DFT results

| formula | space group | method | remark | result |
|---|---|---|---|---|
| Zr2TiSnTe8 | P2/m | PBE+D3(BJ) | - | cell volume V (Z = 1) 344.4 Å³ |
| triclinic Al<sub>5</sub>SbP<sub>2</sub>As<sub>2</sub> | P1 | PBEsol | - | cell volume V 459.8 Å³; number of formula units Z 2; volume per atom 22.99 Å³ |
| orthorhombic CuAuAl | Ama2 | r2SCAN | - | cell volume V (12 atoms) 172.3 Å³ |
| C13H10BrNO2 | P-1 | r²SCAN+rVV10 | - | cell volume V (Z = 2) 549.2 Å³ |
| hexagonal LuPtP | P-6m2 | r2SCAN | - | cell volume V (Z = 1) 54.51 Å³ |
| Tl2Sr2CuO6 | I4/mmm | r2SCAN | - | cell volume V (22 atoms) 319.7 Å³ |
| rhombohedral Co<sub>3</sub>FeS<sub>8</sub> | R-3 | r2SCAN | - | cell volume V (hexagonal axes, 36 atoms) 498.2 Å³ |
| orthorhombic Cs<sub>2</sub>AgAuTiS<sub>4</sub> | C222 | LDA | - | cell volume V (18 atoms) 454.5 Å³; volume per atom 25.25 Å³ |
| orthorhombic LuRu<sub>2</sub>GeC | Cmcm | PBEsol | - | cell volume V 298.5 Å³; number of formula units Z 4 |
| SrMgGa2 | Fm-3m | LDA | - | cell volume V 350.3 Å³; number of atoms in the cell 16 |
| monoclinic Li<sub>2</sub>CdSiTe<sub>2</sub>Se<sub>2</sub> | C2 | PBEsol | - | cell volume V 420.0 Å³; number of atoms in the cell 16 |
| tetragonal Sr<sub>2</sub>AgO<sub>4</sub> | I4/mmm | HISS | - | cell volume V (14 atoms) 198.3 Å³ |
| tetragonal HfCu<sub>4</sub>Al<sub>3</sub> | P4/mmm | LDA | - | cell volume V 106.4 Å³; number of atoms in the cell 8 |
| CrB-type YSi | - | r2SCAN | - | cell volume V (Z = 4) 173.8 Å³; volume per atom 21.73 Å³ |
| orthorhombic Ba<sub>4</sub>Mn<sub>3</sub>O<sub>10</sub> | Cmce | r²SCAN+U | - | cell volume V 955.4 Å³; number of formula units Z 4 |
| Cd3HgF8 | Pm | r2SCAN | - | cell volume V (12 atoms) 146.8 Å³; volume per atom 12.23 Å³ |
| orthorhombic TiMo<sub>2</sub>B<sub>4</sub> | Immm | r2SCAN | - | cell volume V 133.3 Å³; number of atoms in the cell 14 |
| trigonal BiIn<sub>11</sub>Ge<sub>12</sub>O<sub>42</sub> | P-3m1 | r2SCAN | - | cell volume V 700.3 Å³; number of atoms in the cell 66 |
| trigonal LaAl<sub>2</sub>Si<sub>2</sub> | P-3m1 | WC | - | cell volume V 107.2 Å³; number of atoms in the cell 5 |
| orthorhombic VMnCoNi | Pmmm | r2SCAN | doubtful: it relaxed to a cell whose proportions differ from the given one's by over 8% | cell volume V 47.31 Å³; number of formula units Z 1; volume per atom 11.83 Å³ |
| trigonal CoBi<sub>2</sub>O<sub>6</sub> | P-31m | HSE06 | - | cell volume V (Z = 1) 114.2 Å³ |
| monoclinic PbSn<sub>2</sub>ZnSeS<sub>3</sub> | Cm | r2SCAN | - | cell volume V (Z = 2) 419.4 Å³; volume per atom 26.21 Å³ |
| rhombohedral Ni<sub>3</sub>Zn<sub>3</sub>Ga | R-3m | r2SCAN | - | cell volume V (hexagonal axes, Z = 3) 271.8 Å³ |
| monoclinic SnGe<sub>2</sub>SeTe<sub>2</sub> | Cm | MACE-MPA-0 (machine-learned potential) | - | cell volume V 343.8 Å³; number of formula units Z 2 |
| rhombohedral Pb<sub>3</sub>HgZnS<sub>5</sub> | R3m | r2SCAN | - | cell volume V (hexagonal axes) 884.3 Å³; number of atoms in the cell 30 |
| orthorhombic DyCoAl<sub>2</sub> | Cmcm | PET-OMat-S (machine-learned potential) | - | cell volume V 281.6 Å³; number of formula units Z 4 |
| monoclinic Ge(BF<sub>4</sub>)<sub>2</sub> | C2 | r²SCAN+rVV10 | - | cell volume V (22 atoms) 255.2 Å³ |
| orthorhombic LaSc<sub>2</sub>InN<sub>4</sub> | Pmmm | PBEsol | - | cell volume V (8 atoms) 107.0 Å³ |
| LaSc2Ga3 | P4/mmm | HISS | - | cell volume V (Z = 1) 127.0 Å³ |
| orthorhombic K<sub>3</sub>NiSi<sub>4</sub> | Pmmn | PBE | - | cell volume V 449.9 Å³; number of atoms in the cell 16; volume per atom 28.12 Å³ |
| rock-salt BaSe | - | PBE+D3 | - | cell volume V 284.6 Å³; number of atoms in the cell 8 |
| tetragonal YPd<sub>2</sub>O<sub>4</sub> | I4<sub>1</sub>/a | r2SCAN | - | cell volume V (Z = 4) 330.4 Å³; volume per atom 11.80 Å³ |